AlAuMo in I4mm was studied in r²SCAN, where its mass density equals 11.27 g/cc, its avg. NN distance rNN equals 2.763 Å, its unit cell dimension a equals 2.765 Å, its lattice parameter c equals 12.33 Å and its avg. NN distance at the Mo site (12 neighbors) equals 2.821 Å.

glassy As–Se–S (26 at.% As, 69 at.% Se and 5 at.% S) was studied in r2SCAN+rVV10 (remark: a learned potential made the glass), where its ρ equals 4.21 g/cc.

FeMn2AsO6 in P21/c was studied in r²SCAN, where its mass density equals 5.65 g/cc and its cohesive energy per atom equals 4.76 eV atom⁻¹.

Within r²SCAN, RbS3Br in R3m is found to have a mass density of 2.581 g/cc, an avg. NN distance rNN of 2.547 Å, a unit cell dimension a of 7.521 Å, a lattice parameter c of 10.30 Å and an average distance from the S site to the atoms in its nearest-neighbour shell of 2.097 Å.

HfGe4Bi5 in Pma2 (treated as non-magnetic) was studied in r2SCAN+rVV10, where its mass density equals 8.92 g/cc, its cohesive energy per atom equals 3.63 eV atom⁻¹ and its Fermi-level density of states equals 0.203 per eV per atom.

Within r2SCAN+rVV10, Cs2As3 in Fmmm is found to have a mass density of 4.19 g/cc.

Within r2SCAN+U, Ni7YO12 in Im-3 is found to have a mass density of 6.18 g/cc.

Within r2SCAN+rVV10, YCCl in C2/m is found to have a mass density of 3.82 g/cc, a signed distance to the hull of all other phases (positive above) of 17 meV/atom, a cohesive energy per atom of 6.00 eV atom⁻¹ and a Fermi-level density of states of 0.24 per eV per atom.

melt-quenched amorphous Fe–Co–B (52 at.% Fe, 34 at.% Co and 14 at.% B) was studied in r²SCAN (remark: a learned potential made the glass), where its ρ equals 7.850 g/cc, its mean coordination number (MCN) equals 12.41, its average bond distance equals 2.486 Å and its energy of formation ΔEf equals 0.028 eV atom⁻¹.

Pd3PtCu4 in P4/mmm (P4/mmm order with 33% unlike pairs) was studied in r²SCAN, where its mass density equals 12.03 g/cc and its avg. NN distance rNN equals 2.582 Å.

glassy tungsten-nitrogen (70 at.% W and 30 at.% N) was studied in r²SCAN (remark: a learned potential made the glass), where its ρ equals 16.2 g/cc.

Ag2KPS4 in I-42m was studied in r2SCAN+rVV10, where its mass density equals 3.89 g/cc, its signed distance to the hull of all other phases (positive above) equals -22 meV/atom and its cohesive energy per atom equals 3.48 eV atom⁻¹.

Within r²SCAN, α-CdSO4 is found to have a mass density of 4.71 g/cc, a signed distance to the hull of all other phases (positive above) of -91 meV/atom and a cohesive energy per atom of 4.07 eV atom⁻¹. As measured, it has a density of 4.691 g/cm³ (orthorhombic).

VFeO3 in C2/m was studied in r²SCAN, where its mass density equals 5.04 g/cc, its signed distance to the hull of all other phases (positive above) equals 43 meV/atom and its cohesive energy per atom equals 5.72 eV atom⁻¹.

Within r2SCAN+rVV10, glassy Ga–Ge–Se (30 at.% Ga, 39 at.% Ge and 31 at.% Se) (remark: a learned potential made the glass) is found to have a ρ of 5.056 g/cc, an E of 64.233 GPa, a mean coordination number (MCN) of 3.660, an average bond distance of 2.476 Å and an energy of formation ΔEf of -0.203 eV atom⁻¹.

MnCo7 in Fm-3m was studied in r²SCAN, where its mass density equals 8.69 g/cc, its cohesive energy per atom equals 4.51 eV atom⁻¹ and its Fermi-level density of states equals 0.69 per eV per atom.